Calculated properties

Compound	Symmetry	Case	Functional	Remark	Result
Mg30ZnFeO32	P4/mmm	T/K = 300	r2SCAN+U	-	frequency below which heat is carried in 100 nm grains (50%) 191 cm-1; frequency below which heat is carried in 100 nm grains (90%) 422 cm-1
Cu2C2N3H2Br2	C2/c	-	r2SCAN meta-GGA	-	electron density of states mass 14 m_e; effective density of conduction states at 300 K 1.3e+21 per cm³; distance to the next conduction band of its spin 0.00 eV; hole mass 10 m_e; hole density of states mass 11 m_e; effective density of valence states at 300 K 9.7e+20 per cm³
Mg2Ru2As	P4/mbm	-	r2SCAN meta-GGA	-	interband ε2 (0.5 eV) 16; interband ε2 (0.75 eV) 20; interband ε2 (1 eV) 14; interband ε2 (1.25 eV) 13; interband ε2 (1.5 eV) 16; interband ε2 (2 eV) 19
TiRh4Al3	P4/mmm	-	r2SCAN meta-GGA	-	electrons per atom (filled shells, Ti 3d) 2.7; band centre from the Fermi level (filled shells, Ti 3d) -3.38 eV; electrons per atom (filled shells, Rh 4d) 8.4; band centre from the Fermi level (filled shells, Rh 4d) -3.69 eV; electrons per atom (filled shells, Al 3p) 2.1; band centre from the Fermi level (filled shells, Al 3p) -4.61 eV
BiIO4	Pca21	phosphorus-for-oxygen substitution (site 2 of 4), sublattice concentration 1/16	B3PW91	-	computed gap between filled and empty levels 1.361 eV; net spin moment of the cell 1 μB; largest spin moment on one atom 0.335 μB
NbRuAs	F-43m	-	GGA-PBEsol	doubtful: the gap is so narrow that the bands may be inverted	hole mass (harmonic mean over directions) 0.610 m_e
In8NP7	P-4m2	-	r2SCAN meta-GGA	-	volume 24 Å³/atom
Sr3Ni2O5	Immm	-	r2SCAN+U	-	vibrational free energy (50 K) 53 meV/atom; vibrational free energy (100 K) 51 meV/atom; vibrational free energy (200 K) 41 meV/atom; vibrational free energy (298 K) 21 meV/atom; vibrational free energy (600 K) -77 meV/atom; vibrational free energy (1000 K) -264 meV/atom
Ge3PbC6	R3m	-	revTPSS	doubtful: it includes the strain energy of another functional's geometry	formation energy 0.8 eV/atom
BaCdOSe	P63mc	-	DD-RSH-CAM	-	computed band gap 3.3 eV
TlAg2LaCl6	R3	-	r2SCAN+rVV10	-	electrons per atom (filled shells, Tl 6s) 2.0; band centre from the valence band top (filled shells, Tl 6s) -3.75 eV; electrons per atom (filled shells, Tl 6p) 0.7; electrons per atom (filled shells, Ag 4d) 9.9; band centre from the valence band top (filled shells, Ag 4d) -2.02 eV; electrons per atom (filled shells, La 5d) 1.5
CdZn4Te4S	Imm2	interstitial hydrogen	r2SCAN+rVV10 with HSE06 band edges	-	transition level above valence band (+1/-1) 1.06 eV; transition level below conduction band (+1/-1) 0.95 eV